Computed values

We ran DFT (PBEsol) on CaTm5MgS8 (space group Immm) and found that its cell volume (30 atoms) is 610.8 Å³ and its volume per atom is 20.36 Å³.

We ran HSEsol on TlAlSe2 (space group I4/mcm) and found that its volume of the unit cell is 405.6 Å³ and its number of formula units Z is 4.

We ran DFT (PBEsol) on CsCuO (space group I4/mmm) and found that its cell volume (Z = 8) is 568.0 Å³ and its volume per atom is 23.67 Å³.

We ran PBE+U on FeInO3Tl (space group Pnma) and found that its volume of the conventional unit cell is 425.8 Å³, its number of atoms in the cell is 24 and its volume per atom is 17.74 Å³.

When BaFeMn2O9Si2 (space group C2) is calculated with r2SCAN+U, the volume of the conventional unit cell is 755.4 Å³ and the number of formula units Z is 4.

When C4PdPtRb4 (space group C2/m) is calculated with PET-OMat-S+D3(BJ) (machine-learned potential), the unit cell volume is 522.5 Å³ and the number of formula units Z is 2.

We ran MEAM (force field) on CoMn6Ni3 (space group P4mm) and found that its volume of the conventional unit cell is 118.1 Å³ and its number of formula units Z is 1.

We ran DFT (PBE) on Ni2Ti3 (space group P-3m1) and found that its volume of the unit cell (5 atoms) is 77.20 Å³ and its volume per atom is 15.44 Å³.

When Al3CuNiRh (space group Cmcm) is calculated with r2SCAN meta-GGA, the volume of the unit cell is 310.8 Å³ and the number of formula units Z is 4.

We ran DFT (PBEsol) on HfSi2Ta (space group Immm) and found that its volume of the conventional unit cell is 129.7 Å³ and its number of formula units Z is 2.

When Cu2SeBr3 (space group C2/m) is calculated with r2SCAN+rVV10, the cell volume V is 635.5 Å³, the number of atoms in the cell is 24 and the volume per atom is 26.48 Å³.

We ran DFT (PBEsol) on AlTa (space group P213) and found that its cell volume is 135.3 Å³ and its number of atoms in the cell is 8.

When MoTaW4 (space group Pm) is calculated with DFT (PBEsol) (remark: doubtful: it relaxed to a cell whose proportions differ from the given one's by over 8%), the cell volume V (Z = 1) is 95.30 Å³.

We ran r2SCAN+rVV10 on Co2Ge2Y (space group I4/mmm) and found that its volume of the unit cell (10 atoms) is 156.2 Å³ and its volume per atom is 15.62 Å³.

When AlCuIrZr (space group P4/nmm) is calculated with PET-OMat-S (machine-learned potential), the volume of the conventional unit cell (8 atoms) is 127.0 Å³.

We ran DFT (PBEsol) on Co2Pd2Cu3 (space group Imm2) and found that its unit-cell volume is 170.0 Å³ and its number of formula units Z is 2.